Simulation summary

Sb2S3 [C2/m, monoclinic], Mn_Sb, 4i site at (0.25, 0, 0.68) by r2SCAN+rVV10 with HSE06 band edges => (+1/0) level relative to the valence band maximum 0.24 eV, (+1/0) level's depth below the conduction band minimum 1.53 eV, (0/-1) level relative to the valence band maximum 0.57 eV, (0/-1) level's depth below the conduction band minimum 1.20 eV, (-1/-2) level relative to the valence band maximum 1.51 eV, (-1/-2) level's depth below the conduction band minimum 0.26 eV
Ga6Ca5O14 [Cmc2_1, orthorhombic], N_O, 8b site (0.13, 0.12, 0.38) by r2SCAN with HSE06 band edges (remark: further charges may be stable) => (+3/+2) level relative to the valence band maximum 0.84 eV, (+3/+2) level's depth below the conduction band minimum 4.07 eV, (+2/0) level relative to the valence band maximum 1.65 eV, (+2/0) level's depth below the conduction band minimum 3.26 eV, (0/-1) level relative to the valence band maximum 2.57 eV, (0/-1) level's depth below the conduction band minimum 2.34 eV
TiSnO4 [I41md], Al on Ti's site by DD-RSH-CAM (remark: further charges may be stable) => (0/-1) level relative to the valence band maximum 1.33 eV, (0/-1) level's depth below the conduction band minimum 3.22 eV
monoclinic TaLaO4 [P2_1/c, monoclinic], O_i by r2SCAN with HSE06 band edges (remark: further charges may be stable) => (+4/+2) level relative to the valence band maximum 0.77 eV, (+4/+2) level's depth below the conduction band minimum 4.25 eV, (+2/+1) level relative to the valence band maximum 0.90 eV, (+2/+1) level's depth below the conduction band minimum 4.13 eV, (+1/0) level relative to the valence band maximum 0.94 eV, (+1/0) level's depth below the conduction band minimum 4.09 eV
rocksalt MgO, (Li_Mg–Li_Mg) defect complex by HSE06 => (0/-1) level relative to the valence band maximum 0.60 eV, (0/-1) level's depth below the conduction band minimum 5.95 eV, (-1/-2) level relative to the valence band maximum 1.03 eV, (-1/-2) level's depth below the conduction band minimum 5.51 eV
CaInF5 [C2/c], F vacancy, site 8f at 0.24 0.03 0.63 by DD-RSH-CAM (remark: further charges may be stable) => (+1/0) level relative to the valence band maximum 8.80 eV, (+1/0) level's depth below the conduction band minimum 2.91 eV, (0/-1) level relative to the valence band maximum 9.14 eV, (0/-1) level's depth below the conduction band minimum 2.57 eV
PtSm2BaO5 [P4/mbm, tetragonal], v_Pt by r2SCAN with HSE06 band edges (remark: further charges may be stable; 4f levels left out) => (+2/0) level relative to the valence band maximum 0.23 eV, (+2/0) level's depth below the conduction band minimum 3.67 eV, (0/-2) level relative to the valence band maximum 0.47 eV, (0/-2) level's depth below the conduction band minimum 3.43 eV
scheelite-type RbIO4, Cl_O by HSE06 => (+1/-1) level relative to the valence band maximum 2.60 eV, (+1/-1) level's depth below the conduction band minimum 1.96 eV